AgGaI2Br2 (P1) by r2SCAN+rVV10 => electron density of states mass 0.45 m_e, effective density of conduction states at 300 K 7.5e+18 per cm³, distance to the next conduction band 1.44 eV, hole mass 2.0 m_e, hole density of states mass 3.2 m_e, effective density of valence states at 300 K 1.4e+20 per cm³